r2SCAN with HSE06 band edges run on K2NiF4-type C2S (I4/mmm), Si self-interstitial finished: transition level above valence band (+4/0) = 3.55 eV, transition level below conduction band (+4/0) = 2.58 eV, transition level above valence band (0/-1) = 3.79 eV, transition level below conduction band (0/-1) = 2.34 eV, transition level above valence band (-1/-2) = 4.73 eV, transition level below conduction band (-1/-2) = 1.40 eV